Within r²SCAN + spin-orbit coupling, Mn<sub>2</sub>Ag<sub>5</sub>F<sub>12</sub> (No. 12) is found to have a spin magnetisation of 0.30 T.
Within r²SCAN + spin-orbit coupling, Pt<sub>5</sub>Ni<sub>7</sub> (No. 21) is found to have a spin magnetisation of 0.52 T.